Within r2SCAN, Hf4AuGa3 (Pmm2) is found to have an energy above hull of 59 meV/atom, a cohesive energy of 5.21 eV/atom, a states at Fermi level of 0.65 per eV per atom, an unenhanced Sommerfeld coefficient of 12.24 mJ/(mol K²), a density of 12.27 g/cm³ and a formation energy with spin-orbit coupling of -0.558 eV/atom.
Within r2SCAN, InAsO4 (I4_1/amd) is found to have a vibrational entropy (50 K) of 7.2 J/(mol K), a vibrational entropy (100 K) of 30.0 J/(mol K), a vibrational entropy (200 K) of 79.2 J/(mol K), a vibrational entropy (298 K) of 118.8 J/(mol K), a vibrational entropy (600 K) of 205.8 J/(mol K) and a vibrational entropy (1000 K) of 277.8 J/(mol K).
SrCu2SiS4 (I-42m) was studied in r2SCAN, where its isochoric heat capacity (50 K) equals 60.8 J/(mol K), its isochoric heat capacity (100 K) equals 112.8 J/(mol K), its isochoric heat capacity (200 K) equals 160.0 J/(mol K), its isochoric heat capacity (298 K) equals 178.4 J/(mol K), its isochoric heat capacity (600 K) equals 193.6 J/(mol K) and its isochoric heat capacity (1000 K) equals 197.6 J/(mol K).
PtRhB2 (F222) was studied in PBEsol+DMFT, where its electronic heat capacity coefficient γ equals 5.300 mJ/(mol K²).
Within PET-OMAD-S (machine-learned potential), MgMoIr2 (P4/mmm) is found to have a lowest optical phonon at the zone centre (negative if imaginary) of 109.9 cm⁻¹, a mean linear thermal expansion coefficient at 300 K of 7.147 10⁻⁶/K, a mean Grüneisen parameter at 300 K of 1.661, a heat capacity at constant pressure at 300 K of 93.64 J/(mol K) and an entropy at 298.15 K of 125.36 J/(mol K).
PdAs4 (P2_1/c) was studied in r2SCAN, where its energy above hull equals 43 meV/atom, its cohesive energy equals 3.28 eV/atom, its states at Fermi level equals 0.35 per eV per atom, its unenhanced Sommerfeld coefficient equals 4.15 mJ/(mol K²) and its density equals 6.63 g/cm³.
MnWB (P4/mbm) (using the MoWB cell parameters) was studied in PBEsol+DMFT, where its electronic heat capacity coefficient γ equals 23.046 mJ/(mol K²).
Within r2SCAN+U+rVV10, CdI2-type VI2 (P-3m1) is found to have a vibrational entropy (50 K) of 21.0 J/(mol K), a vibrational entropy (100 K) of 53.1 J/(mol K), a vibrational entropy (200 K) of 97.8 J/(mol K), a vibrational entropy (298 K) of 126.0 J/(mol K), a vibrational entropy (600 K) of 177.6 J/(mol K) and a vibrational entropy (1000 K) of 215.4 J/(mol K). As measured, it has a standard entropy of 32 cal/(mol K) (CdI2 type, 298 K).
UAuSi (P-6m2) was studied in r2SCAN, where its energy above hull equals 0.0 meV/atom, its cohesive energy equals 5.01 eV/atom, its states at Fermi level equals 0.75 per eV per atom, its unenhanced Sommerfeld coefficient equals 5.28 mJ/(mol K²), its density equals 12.04 g/cm³ and its formation energy with spin-orbit coupling equals -0.524 eV/atom.
Within PBEsol+DMFT, FeCo4 (I4/m) is found to have an electronic heat capacity coefficient γ of 63.50 mJ/(mol K²).
Sr3In2Ga9 (Immm) was studied in r2SCAN, where its energy above hull equals 84 meV/atom, its cohesive energy equals 2.96 eV/atom, its states at Fermi level equals 0.34 per eV per atom, its unenhanced Sommerfeld coefficient equals 11.2 mJ/(mol K²) and its density equals 5.89 g/cm³.
Within r2SCAN, La4YMg3 (P4/mmm) is found to have an energy above hull of 22 meV/atom, a cohesive energy of 3.20 eV/atom, a states at Fermi level of 0.80 per eV per atom, an unenhanced Sommerfeld coefficient of 15.12 mJ/(mol K²) and a density of 4.54 g/cm³.